First-principles data

Within r2SCAN shifted to the HSE06 gap, Li4CdGe2S7 [Cc] is found to have a refractive index in the long-wavelength limit of 2.14, an electronic contribution to the dielectric constant of 4.60, a refractive index at a wavelength of 589 nm of 2.23, a long-wavelength birefringence of 0.015, a refractive-index anisotropy at 589 nm of 0.023 and a V-number of 18.
Within r2SCAN+rVV10 shifted to the HSE06 gap, C9H8N2O [P-1] is found to have a refractive index in the long-wavelength limit of 1.89, an electronic contribution to the dielectric constant of 3.57, a refractive index at a wavelength of 589 nm of 1.99, a long-wavelength birefringence of 0.675, a refractive-index anisotropy at 589 nm of 0.842 and a V-number of 9.8.
TiBa4As4 [P42/nmc] was studied in r2SCAN+rVV10 shifted to the HSE06 gap, where its refractive index in the long-wavelength limit equals 2.95, its electronic contribution to the dielectric constant equals 8.69, its refractive index at a wavelength of 589 nm equals 3.80, its long-wavelength birefringence equals 0.101, its refractive-index anisotropy at 589 nm equals 0.485 and its photon energy at which the direct absorption coefficient reaches 1 μm⁻¹ equals 1.35 eV.
Within r2SCAN+rVV10 shifted to the HSE06 gap, NbFrCl6 [C2/c] is found to have a refractive index in the long-wavelength limit of 2.01, an electronic contribution to the dielectric constant of 4.05, a refractive index at a wavelength of 589 nm of 2.12, a long-wavelength birefringence of 0.017, a refractive-index anisotropy at 589 nm of 0.026 and a V-number of 11.
Within r2SCAN+rVV10 shifted to the HSE06 gap, C4H8ClN3O [P21/c] is found to have a refractive index in the long-wavelength limit of 1.66, an electronic contribution to the dielectric constant of 2.76, a refractive index at a wavelength of 589 nm of 1.68, a long-wavelength birefringence of 0.225, a refractive-index anisotropy at 589 nm of 0.242 and a V-number of 42.
Within r2SCAN+rVV10 shifted to the HSE06 gap, C9H11MnN9O2 [C2/c] is found to have a refractive index in the long-wavelength limit of 1.86, an electronic contribution to the dielectric constant of 3.48, a refractive index at a wavelength of 589 nm of 1.93, a long-wavelength birefringence of 0.552, a refractive-index anisotropy at 589 nm of 0.621 and a V-number of 16.
MoCuTeO6 [P21212] was studied in r2SCAN+rVV10 shifted to the HSE06 gap, where its refractive index in the long-wavelength limit equals 2.12, its electronic contribution to the dielectric constant equals 4.49, its refractive index at a wavelength of 589 nm equals 2.17, its long-wavelength birefringence equals 0.155, its refractive-index anisotropy at 589 nm equals 0.172 and its V-number equals 27.
CuSbF7 [Imma] was studied in r2SCAN shifted to the HSE06 gap, where its refractive index in the long-wavelength limit equals 1.40, its electronic contribution to the dielectric constant equals 1.96, its refractive index at a wavelength of 589 nm equals 1.41, its long-wavelength birefringence equals 0.040, its refractive-index anisotropy at 589 nm equals 0.045 and its V-number equals 69.
Within r2SCAN+U shifted to the HSE06 gap, CoBiF5 [C2/c] is found to have a refractive index in the long-wavelength limit of 1.64, an electronic contribution to the dielectric constant of 2.69, a refractive index at a wavelength of 589 nm of 1.66, a long-wavelength birefringence of 0.033, a refractive-index anisotropy at 589 nm of 0.037 and a V-number of 38.
Within r2SCAN shifted to the HSE06 gap, Gd2VO4(PO4) [I-4m2] is found to have a refractive index in the long-wavelength limit of 1.91, an electronic contribution to the dielectric constant of 3.65, a refractive index at a wavelength of 589 nm of 1.95, a long-wavelength birefringence of 0.130, a refractive-index anisotropy at 589 nm of 0.140 and a V-number of 36.
GaBeTlBr4 [P21/m] was studied in r2SCAN+rVV10 shifted to the HSE06 gap, where its refractive index in the long-wavelength limit equals 2.12, its electronic contribution to the dielectric constant equals 4.47, its refractive index at a wavelength of 589 nm equals 2.20, its long-wavelength birefringence equals 0.080, its refractive-index anisotropy at 589 nm equals 0.090 and its V-number equals 18.
Within r2SCAN shifted to the HSE06 gap, Li7N2H [R-3m] is found to have a refractive index in the long-wavelength limit of 2.10, an electronic contribution to the dielectric constant of 4.40, a refractive index at a wavelength of 589 nm of 2.32, a long-wavelength birefringence of 0.082, a refractive-index anisotropy at 589 nm of 0.027 and a photon energy at which the direct absorption coefficient reaches 1 μm⁻¹ of 2.44 eV.
InCdPSe [R3m] was studied in r2SCAN+rVV10 shifted to the HSE06 gap, where its refractive index in the long-wavelength limit equals 2.78, its electronic contribution to the dielectric constant equals 7.74, its refractive index at a wavelength of 589 nm equals 3.07, its long-wavelength birefringence equals 0.012, its refractive-index anisotropy at 589 nm equals 0.011 and its photon energy at which the direct absorption coefficient reaches 1 μm⁻¹ equals 1.42 eV.
PdBi2O5 [Pnma] was studied in r2SCAN shifted to the HSE06 gap, where its refractive index in the long-wavelength limit equals 2.87, its electronic contribution to the dielectric constant equals 8.24, its refractive index at a wavelength of 589 nm equals 2.54, its long-wavelength birefringence equals 0.734, its refractive-index anisotropy at 589 nm equals 0.498 and its photon energy at which the direct absorption coefficient reaches 1 μm⁻¹ equals 1.46 eV.
C5H4CuO4 [P41212] was studied in r2SCAN+rVV10 shifted to the HSE06 gap, where its refractive index in the long-wavelength limit equals 1.70, its electronic contribution to the dielectric constant equals 2.90, its refractive index at a wavelength of 589 nm equals 1.73, its long-wavelength birefringence equals 0.018, its refractive-index anisotropy at 589 nm equals 0.019 and its V-number equals 39.
Within r2SCAN shifted to the HSE06 gap, InBiCa2O6 [P21/c] is found to have a refractive index in the long-wavelength limit of 2.11, an electronic contribution to the dielectric constant of 4.45, a refractive index at a wavelength of 589 nm of 2.23, a long-wavelength birefringence of 0.011, a refractive-index anisotropy at 589 nm of 0.012 and a photon energy at which the direct absorption coefficient reaches 1 μm⁻¹ of 2.80 eV.
AuBiOTe [P4/nmm] was studied in r2SCAN shifted to the HSE06 gap + SOC, where its refractive index in the long-wavelength limit equals 4.75, its electronic contribution to the dielectric constant equals 22.6, its refractive index at a wavelength of 589 nm equals 4.06, its long-wavelength birefringence equals 0.299, its refractive-index anisotropy at 589 nm equals 0.690 and its photon energy at which the direct absorption coefficient reaches 1 μm⁻¹ equals 0.58 eV.
Within r2SCAN+rVV10 shifted to the HSE06 gap, C10H8CdN6S2 [Cmce] is found to have a refractive index in the long-wavelength limit of 1.83, an electronic contribution to the dielectric constant of 3.35, a refractive index at a wavelength of 589 nm of 1.88, a long-wavelength birefringence of 0.329, a refractive-index anisotropy at 589 nm of 0.366 and a V-number of 23.
Within r2SCAN+rVV10 shifted to the HSE06 gap, C6H6N2O4 [Pc] is found to have a refractive index in the long-wavelength limit of 1.73, an electronic contribution to the dielectric constant of 2.99, a refractive index at a wavelength of 589 nm of 1.77, a long-wavelength birefringence of 0.192, a refractive-index anisotropy at 589 nm of 0.224 and a V-number of 27.
TiBi2O5 [Pnma] was studied in r2SCAN shifted to the HSE06 gap, where its refractive index in the long-wavelength limit equals 2.27, its electronic contribution to the dielectric constant equals 5.15, its refractive index at a wavelength of 589 nm equals 2.36, its long-wavelength birefringence equals 0.057, its refractive-index anisotropy at 589 nm equals 0.068 and its V-number equals 20.
Mg2InPN4 [Pmn21] was studied in r2SCAN shifted to the HSE06 gap, where its refractive index in the long-wavelength limit equals 2.10, its electronic contribution to the dielectric constant equals 4.41, its refractive index at a wavelength of 589 nm equals 2.16, its long-wavelength birefringence equals 0.097, its refractive-index anisotropy at 589 nm equals 0.117 and its V-number equals 27.
Within r2SCAN+rVV10 shifted to the HSE06 gap, AuAgBaGeS4 [C2] is found to have a refractive index in the long-wavelength limit of 2.50, an electronic contribution to the dielectric constant of 6.24, a refractive index at a wavelength of 589 nm of 2.67, a long-wavelength birefringence of 0.153, a refractive-index anisotropy at 589 nm of 0.195 and a photon energy at which the direct absorption coefficient reaches 1 μm⁻¹ of 2.69 eV.
Zn2BaRb3F9 [P-3m1] was studied in r2SCAN shifted to the HSE06 gap, where its refractive index in the long-wavelength limit equals 1.48, its electronic contribution to the dielectric constant equals 2.18, its refractive index at a wavelength of 589 nm equals 1.48, its long-wavelength birefringence equals 0.011, its refractive-index anisotropy at 589 nm equals 0.012 and its V-number equals 92.
Within r2SCAN shifted to the HSE06 gap, UNa4O5 [I4/m] is found to have a refractive index in the long-wavelength limit of 1.81, an electronic contribution to the dielectric constant of 3.29, a refractive index at a wavelength of 589 nm of 1.85, a long-wavelength birefringence of 0.081, a refractive-index anisotropy at 589 nm of 0.078 and a V-number of 31.